[DD-RSH-CAM with spin-orbit coupling] AgMg₂InO₄ [P3̄m1]: calculated bandgap difference (lowest direct − fundamental, DD-RSH-CAM) = 1.01 eV